{"compound": "Ge2SSe", "space_group": "R-3m", "method": "LDA", "unit cell volume (hexagonal axes) [Å³]": 245.0, "number of atoms in the cell": 12, "volume per atom [Å³]": 20.42}
{"compound": "tetragonal Ru-Ni-Al compound RuNi6Al", "space_group": "P4/mmm, tetragonal", "method": "SevenNet-0 (machine-learned potential)", "unit-cell volume [Å³]": 91.15, "number of atoms in the cell": 8}
{"compound": "zinc-blende silver bromide", "method": "AM05", "unit cell volume [Å³]": 242.1, "number of formula units Z": 4}
{"compound": "vacancy-ordered double perovskite rubidium hexabromotellurate", "space_group": "Fm-3m, cubic", "method": "r2SCAN", "cell volume [Å³]": 1282, "number of atoms in the cell": 36, "volume per atom [Å³]": 35.61}
{"compound": "pseudobrookite-type aluminum titanate", "method": "vdW-DF3-opt2", "unit cell volume (32 atoms) [Å³]": 330.3, "volume per atom [Å³]": 10.32}
{"compound": "HfFeSi", "space_group": "Pnma", "method": "PBE", "conventional cell volume (12 atoms) [Å³]": 175.0, "volume per atom [Å³]": 14.58}
{"compound": "tetragonal copper silver chloride Cu3AgCl4", "space_group": "I-42m, tetragonal", "method": "r2SCAN+D4", "unit-cell volume [Å³]": 328.9, "number of formula units Z": 2, "volume per atom [Å³]": 20.56}
{"compound": "trigonal Ti-Ru compound Ti2Ru", "space_group": "P-3m1, trigonal", "method": "PET-OMat-S (machine-learned potential)", "unit-cell volume (6 atoms) [Å³]": 91.68}
{"compound": "AgLi2PSe4", "space_group": "I-42m", "method": "vdW-DF3-opt1", "unit cell volume [Å³]": 363.4, "number of atoms in the cell": 16}
{"compound": "BeSiAsP", "space_group": "Cc", "method": "r2SCAN", "cell volume (16 atoms) [Å³]": 284.2}
{"compound": "orthorhombic Al-Cu compound Al2Cu", "space_group": "Cmcm, orthorhombic", "method": "PET-OMat-S (machine-learned potential)", "volume of the unit cell (Z = 4) [Å³]": 174.1, "volume per atom [Å³]": 14.51}
{"compound": "AuAg2In", "space_group": "P3m1", "method": "PBE", "cell volume (Z = 1) [Å³]": 77.77}
{"compound": "Nb4B2SnSb", "space_group": "P-6m2", "method": "WC", "volume of the conventional unit cell [Å³]": 128.9, "number of atoms in the cell": 8, "volume per atom [Å³]": 16.11}
{"compound": "trigonal iron indium selenide FeInSe3", "space_group": "P3m1, trigonal", "method": "r2SCAN+rVV10", "unit cell volume (5 atoms) [Å³]": 123.9}
{"compound": "HfSn3O8", "space_group": "P422", "method": "rVV10", "conventional cell volume (12 atoms) [Å³]": 139.4}
{"compound": "trigonal SnSbCl", "space_group": "P3m1, trigonal", "method": "PBE", "conventional cell volume [Å³]": 96.30, "number of formula units Z": 1, "volume per atom [Å³]": 32.10}
{"compound": "Zn6GaAl", "space_group": "Amm2", "method": "PBEsol", "unit cell volume (48 atoms) [Å³]": 712.6}
{"compound": "hexagonal LuZnPSe", "space_group": "P6_3mc, hexagonal", "method": "r2SCAN+rVV10", "volume of the conventional unit cell (8 atoms) [Å³]": 172.3, "volume per atom [Å³]": 21.54}
{"compound": "tetragonal cadmium tin mercury telluride CdSnHg2Te4", "space_group": "P4/mmm, tetragonal", "method": "PBE", "volume of the conventional unit cell [Å³]": 242.0, "number of atoms in the cell": 8}
{"compound": "tetragonal Hf3BC2", "space_group": "I4/mmm, tetragonal", "method": "PET-OMAD-S (machine-learned potential)", "conventional cell volume (Z = 2) [Å³]": 152.7}
{"compound": "monoclinic cobalt gallium aluminum oxide CoGaAl2O6", "space_group": "Pc, monoclinic", "method": "r2SCAN", "unit-cell volume [Å³]": 175.6, "number of atoms in the cell": 20, "volume per atom [Å³]": 8.780}
{"compound": "KAcSnS4", "space_group": "P21/m", "method": "r2SCAN+rVV10", "volume of the conventional unit cell [Å³]": 402.6, "number of atoms in the cell": 14}
{"compound": "SrAu2O2", "space_group": "I41/amd", "method": "r2SCAN", "cell volume V (Z = 4) [Å³]": 350.4}
{"compound": "UPuFeIr", "space_group": "F-43m", "method": "r2SCAN", "conventional cell volume (16 atoms) [Å³]": 276.3, "volume per atom [Å³]": 17.27}
{"compound": "Lu12Ta3MoO28", "space_group": "P1", "method": "r2SCAN", "unit cell volume (44 atoms) [Å³]": 558.8}
{"compound": "orthorhombic lanthanum platinum silicide LaPtSi", "space_group": "Fdd2, orthorhombic", "method": "PBEsol", "unit cell volume [Å³]": 518.0, "number of formula units Z": 8, "volume per atom [Å³]": 21.58}
{"compound": "tetragonal Ca-Ag-Pb compound CaAgPb2", "space_group": "P4/nmm, tetragonal", "method": "HSE06", "unit cell volume [Å³]": 215.7, "number of formula units Z": 2}
{"compound": "orthorhombic yttrium cobalt germanide YCoGe2", "space_group": "Cmcm, orthorhombic", "method": "r2SCAN", "cell volume V (16 atoms) [Å³]": 280.2}
{"compound": "tetragonal rubidium potassium cadmium fluoride Rb2KCdF5", "space_group": "P4/mmm, tetragonal", "method": "PBE0", "volume of the unit cell [Å³]": 183.5, "number of formula units Z": 1}
{"compound": "orthorhombic Gd-Ni-Ir compound GdNiIr4", "space_group": "Pmmm, orthorhombic", "method": "r2SCAN", "cell volume V [Å³]": 198.8, "number of atoms in the cell": 12, "volume per atom [Å³]": 16.57}
{"compound": "trigonal magnesium cadmium telluride MgCd5Te6", "space_group": "P3m1, trigonal", "method": "PBEsol", "volume of the conventional unit cell (Z = 1) [Å³]": 408.7}
{"compound": "MoMnAs", "space_group": "P4/nmm", "method": "PBEsol", "volume of the conventional unit cell [Å³]": 91.78, "number of formula units Z": 2}